{"formula": "monoclinic Ra2Eu(BO3)2", "sg": "C2/m", "case": "151Eu Mössbauer spectrum", "xc": "DFT-r2SCAN", "chemical isomer shift of europium with respect to EuF3 [mm/s]": -12.4, "Eu Mössbauer quadrupole coupling constant e²qQ [mm/s]": -12.97, "main component V_zz of the EFG tensor at Eu [×10²¹ V/m²]": -10.3, "asymmetry parameter of the electric field gradient at Eu": 0.38}